Computed values

We ran r²SCAN+rVV10 on Sr2Sb in I4/mmm and found that its Im ε_inter at ħω = 3 eV is 14 and its Im ε_inter at ħω = 5 eV is 5.2.
When BaSr3In3 in R-3m, No. 166 is calculated with r²SCAN, the Im ε_inter at ħω = 3 eV is 5.4 and the Im ε_inter at ħω = 5 eV is 4.0.
We ran r²SCAN on IrZnGa2 in Cmcm, No. 63 and found that its Im ε_inter at ħω = 3 eV is 15 and its Im ε_inter at ħω = 5 eV is 15.
When V2WPd in Cmmm, No. 65 is calculated with r²SCAN, the Im ε_inter at ħω = 0.5 eV is 102, the Im ε_inter at ħω = 0.75 eV is 67, the Im ε_inter at ħω = 1 eV is 45, the Im ε_inter at ħω = 1.25 eV is 37, the Im ε_inter at ħω = 1.5 eV is 34 and the Im ε_inter at ħω = 2 eV is 29.
We ran r²SCAN on Y2TaIr3 in P6_3/mmc, No. 194 and found that its Im ε_inter at ħω = 3 eV is 18 and its Im ε_inter at ħω = 5 eV is 9.9.
We ran r²SCAN on FeCoB in Fmmm, No. 69 and found that its Im ε_inter at ħω = 3 eV is 19 and its Im ε_inter at ħω = 5 eV is 8.5.
When ScNbSi in I4/mmm, No. 139 is calculated with r²SCAN, the Im ε_inter at ħω = 3 eV is 13 and the Im ε_inter at ħω = 5 eV is 7.0.
We ran r²SCAN on SrCaCu2Zn2 in P-3m1, No. 164 and found that its Im ε_inter at ħω = 3 eV is 5.1 and its Im ε_inter at ħω = 5 eV is 2.8.
We ran r²SCAN on Zn4Ga in C2/m, No. 12 and found that its Im ε_inter at ħω = 3 eV is 16 and its Im ε_inter at ħω = 5 eV is 2.0.
When Sr2GeSi in Amm2 is calculated with r²SCAN, the Im ε_inter at ħω = 3 eV is 13 and the Im ε_inter at ħω = 5 eV is 6.1.
When BaZn6Ga12 in R-3m, No. 166 is calculated with r²SCAN, the Im ε_inter at ħω = 3 eV is 11 and the Im ε_inter at ħω = 5 eV is 2.8.
When Ca2AgGa2 in P4/mbm, No. 127 is calculated with r²SCAN, the Im ε_inter at ħω = 0.5 eV is 58, the Im ε_inter at ħω = 0.75 eV is 58, the Im ε_inter at ħω = 1 eV is 46, the Im ε_inter at ħω = 1.25 eV is 35, the Im ε_inter at ħω = 1.5 eV is 21 and the Im ε_inter at ħω = 2 eV is 11.
We ran r²SCAN on ZrPdGa2 in P4/mmm, No. 123 and found that its Im ε_inter at ħω = 0.5 eV is 32, its Im ε_inter at ħω = 0.75 eV is 43, its Im ε_inter at ħω = 1 eV is 29, its Im ε_inter at ħω = 1.25 eV is 21, its Im ε_inter at ħω = 1.5 eV is 18 and its Im ε_inter at ħω = 2 eV is 15.
When Sr3Au2Zn2P4 in P-3m1 is calculated with r²SCAN, the Im ε_inter at ħω = 3 eV is 11 and the Im ε_inter at ħω = 5 eV is 8.2.
We ran r²SCAN on LiDySn in P6_3mc, No. 186 and found that its Im ε_inter at ħω = 0.5 eV is 15, its Im ε_inter at ħω = 0.75 eV is 11, its Im ε_inter at ħω = 1 eV is 15, its Im ε_inter at ħω = 1.25 eV is 16, its Im ε_inter at ħω = 1.5 eV is 19 and its Im ε_inter at ħω = 2 eV is 22.
When La8Al2Sn in Immm is calculated with r²SCAN, the Im ε_inter at ħω = 3 eV is 11 and the Im ε_inter at ħω = 5 eV is 5.7.